Simulation summary

compound & space group & theory & remark & result \\
\hline
Au2VCS & P-6m2 & DFT-PBE & - & conventional cell volume (5 atoms) 86.03 Å³ \\
KEuGeS4 & P2_1 & HSEsol & - & unit cell volume (14 atoms) 356.4 Å³ \\
Pd6In & R-3 & MACE-MPA-0 (machine-learned potential) & - & unit cell volume (hexagonal axes, Z = 3) 341.1 Å³ \\
MgLa2Al & Fm-3m & WC & - & cell volume 445.9 Å³; number of formula units Z 4 \\
MnCoAl2 & P4/mmm & WC & - & cell volume 47.55 Å³; number of formula units Z 1 \\
Chevrel-type CdMo6Se8 & - & DFT-r2SCAN & - & cell volume (hexagonal axes, 45 atoms) 945.5 Å³ \\
PbCdSeS & R3m & PET-OMAD-S (machine-learned potential) & - & unit cell volume (hexagonal axes) 286.1 Å³; number of formula units Z 3; volume per atom 23.84 Å³ \\
MoIrAl & F-43m & r2SCAN+D4 & - & cell volume (Z = 4) 204.1 Å³ \\
SnSiS4 & P3m1 & PBE+D3(BJ) & - & unit-cell volume 120.8 Å³; number of formula units Z 1; volume per atom 20.14 Å³ \\
AgGa & R-3m & DFT-r2SCAN & - & volume of the unit cell (hexagonal axes) 102.2 Å³; number of atoms in the cell 6 \\
RbYO2 & R-3m & r2SCAN+rVV10 & - & volume of the unit cell (hexagonal axes, Z = 3) 202.3 Å³ \\
TiGeO4 & P-4m2 & DFT-PBEsol & - & unit cell volume 58.24 Å³; number of atoms in the cell 6 \\
YLu2NbO7 & Cmcm & MACE-MPA-0 (machine-learned potential) & - & unit cell volume (44 atoms) 571.1 Å³ \\
half-Heusler TiPtSn & - & LAK & - & unit cell volume (12 atoms) 244.9 Å³ \\
Cr3CAs & Cmcm & DFT-PBE & - & volume of the conventional unit cell 226.8 Å³; number of formula units Z 4; volume per atom 11.34 Å³ \\
YCu5O4 & P2/c & DFT-r2SCAN & - & unit-cell volume (40 atoms) 536.8 Å³ \\
Li2UO4 & Cmmm & MACE-MPA-0 (machine-learned potential) & doubtful: it relaxed to a cell whose proportions differ from the given one's by over 8% & unit cell volume 187.6 Å³; number of atoms in the cell 14 \\
TlBr2 & Pnna & HSE06+D3 & - & unit-cell volume 873.6 Å³; number of atoms in the cell 24; volume per atom 36.40 Å³ \\
CdAs2 & I4_122 & DFT (LDA) & - & conventional cell volume 286.4 Å³; number of atoms in the cell 12; volume per atom 23.87 Å³ \\
K3AgO2 & P42/mcm & DFT-HSE06 & - & cell volume (Z = 2) 245.9 Å³ \\
NbC & P63/mmc & PET-MAD-S 1.6 (machine-learned potential) & - & unit-cell volume (Z = 6) 135.8 Å³ \\
Ti3Te4 & P6_3/m & DFT-r2SCAN & - & unit cell volume 383.6 Å³; number of atoms in the cell 14 \\
La5Ge3 & P63/mcm & optB88-vdW & - & cell volume (16 atoms) 483.5 Å³ \\
HfTiN & Pmn2_1 & DFT-PBE & - & unit cell volume 84.02 Å³; number of atoms in the cell 6 \\
Mn2FeAs2O8 & P2_1/c & PBE+U & - & cell volume V 390.3 Å³; number of formula units Z 2; volume per atom 15.01 Å³ \\
Ga2AlP3 & Cc & PET-OMat-S (machine-learned potential) & - & cell volume (Z = 4) 501.5 Å³ \\
La2Cr2CSi2 & I4/mmm & DFT-r2SCAN & - & conventional cell volume 263.6 Å³; number of atoms in the cell 14 \\
Al2PBi & I-42d & WC & - & cell volume V (Z = 4) 413.5 Å³ \\
Li4SrSe2Br2 & P4/mmm & PET-OMAD-S (machine-learned potential) & - & unit cell volume (Z = 1) 224.6 Å³ \\
Rb4PdP2S8 & P-1 & r2SCAN+rVV10 & - & unit cell volume 408.8 Å³; number of formula units Z 1 \\
CuCd3Zn4O8 & Cm & MACE-MPA-0 (machine-learned potential) & - & unit cell volume (Z = 2) 443.5 Å³ \\
Si3GeO8 & R-3 & DFT-PBEsol & - & unit cell volume (hexagonal axes, 36 atoms) 276.8 Å³ \\